triclinic Sn7Cd8Cu16GdTe23S8I [P1] was studied in r2SCAN+rVV10 (remark: the magnetic order is undecided), where its magnetic moment equals 7.00 μB/formula unit.

Within r2SCAN meta-GGA, hexagonal AuPtSr2C8 [P-6m2] is found to have a total magnetic moment of 0.00 μB/formula unit.

Within r2SCAN meta-GGA, Hf3TiN5 [Cmc21] is found to have a total spin moment of 0.00 μB per formula unit.

Within r2SCAN+rVV10, tetragonal tungsten oxytrichloride [P42/mnm] is found to have a total magnetic moment of 0.00 μB per formula unit.

tetragonal Cu2NiRh [I-4m2] was studied in r2SCAN meta-GGA (remark: another spin order may be lower), where its total magnetic moment equals 1.40 μB/formula unit.

trigonal Al3YS6 [P-31m] was studied in r2SCAN+rVV10, where its total spin moment equals 0.00 μB per formula unit.

Within r2SCAN meta-GGA, cubic FeNi3S4 [P-43m] is found to have a net moment of 0.14 μB per formula unit.

tetragonal TaCoBa2O6 [P4/mmm] was studied in DFT-LDA (remark: another spin order may be lower), where its magnetic moment equals 2.39 μB/formula unit.